| Formula | Space group | Functional | Total magnetic moment [μB/formula unit] |
|---|---|---|---|
| monoclinic V2ZrO6 | Cm, monoclinic | r2SCAN+U | 0.00 |